{"compound": "Al6CuNiRu2", "space_group": "Amm2, no. 38", "method": "PET-OMat-S (machine-learned potential)", "lowest optical phonon at the zone centre (negative if imaginary) [cm⁻¹]": 40.96}
{"compound": "BaSbSe2F", "space_group": "P-1", "method": "r2SCAN + spin-orbit coupling", "remark": "The undoped crystal's own electrons and holes change the coefficient by 10 μV/K or more up to 10¹⁸ per cm³ at 900 K, and the second set's often at heavier doping and lower temperature too. Those values hang on the gap, and on giving electrons and holes the same relaxation time. r2SCAN usually makes a gap too narrow. HSE06 gives these bands a gap of 1.77 eV", "undoped conductivity over relaxation time (best conducting, 900 K) [×10¹⁸ per Ω m s]": 0.0076, "undoped conductivity over relaxation time (second, 900 K) [×10¹⁸ per Ω m s]": 0.0030}
{"compound": "BiKP2S6", "space_group": "P21, no. 4", "system": "conduction-band electrons", "method": "r2SCAN + spin-orbit coupling", "Seebeck coefficient at 900 K (doping 1e+18 per cm³) [μV/K]": -723, "Seebeck coefficient at 900 K (doping 1e+19 per cm³) [μV/K]": -525, "Seebeck coefficient at 900 K (doping 1e+20 per cm³) [μV/K]": -326, "Seebeck coefficient at 900 K (doping 1e+21 per cm³) [μV/K]": -121}
{"compound": "Ti5Ru4Zn", "space_group": "P4/mmm", "system": "(101) surface, 9.0 Å film", "method": "PBEsol", "surface energy [J/m2]": 2.96}
{"compound": "SnMo2O6", "space_group": "P21", "method": "r2SCAN", "volume [Å³/atom]": 11.5}
{"compound": "Cd3ClI5", "space_group": "P31m, no. 157", "method": "HSE06", "complexity factor of the electrons in HSE06": 5.2, "electron mass in HSE06, in the lightest direction [mₑ]": 0.53, "electron mass in HSE06, in the heaviest direction [mₑ]": 0.88, "least vertical distance from the electrons' band to the next, near its edge, in HSE06 [eV]": 0.20, "assured complexity factor of the electrons in HSE06": 1, "assured density-of-states mass of the electrons in HSE06 [mₑ]": 0.34}
{"compound": "ordered SrSe0.25S0.75", "space_group": "P4/mmm, no. 123", "system": "at 600 K", "method": "r2SCAN+rVV10", "cubic forces at classical thermal displacements percent of harmonic": 25, "four phonon percent of heat carrying phonons scattering": 14, "tunnelling percent of conductivity": 5}
{"compound": "Sc3Ti5N8", "space_group": "R-3m", "method": "r2SCAN, from the Fermi surface", "mean plasma frequency [eV]": 5.20}
{"compound": "FrO8P3", "space_group": "P-3, no. 147", "method": "HSE06", "calculated band gap [eV]": 6.91}
{"compound": "C9H16O5", "space_group": "P21", "method": "r2SCAN+rVV10", "energy of formation [eV/atom]": -0.41}
{"compound": "I3K2Rb", "space_group": "P-3m1, no. 164", "method": "SevenNet-l3i5+D3(BJ) (machine-learned potential)", "remark": "without LO-TO splitting", "top optical phonon [cm-1]": 126}
{"compound": "Ag2AuCa", "space_group": "I4/mmm, no. 139", "system": "(110) surface plane", "method": "r2SCAN", "surface energy [J/m2]": 0.81}